First-principles data

[PBE+U] RbNiInF6 (space group Imma): unit cell volume = 626.4 Å³, number of formula units Z = 4
[rMS-RPBEl] Ru3As2 (space group P-3m1, No. 164): unit cell volume = 75.69 Å³, number of atoms in the cell = 5
[r2SCAN] NbPd3Zn2 (space group P4/mmm, No. 123): unit cell volume (6 atoms) = 88.09 Å³
[mBEEF] GaAl2P2As (space group I-4m2, No. 119): unit cell volume = 253.9 Å³, number of formula units Z = 2
[r2SCAN] Sc6Fe2Tl (space group Immm, No. 71): unit cell volume (Z = 4) = 757.1 Å³
[PBE] Mo2RhPt (space group P3m1, No. 156): unit cell volume (8 atoms) = 123.1 Å³
[PBEsol] Pt2CuZn (space group Cmmm, No. 65): unit cell volume = 108.6 Å³, number of formula units Z = 2, volume per atom = 13.57 Å³
[PBEsol] fcc gold: unit cell volume = 68.99 Å³, number of atoms in the cell = 4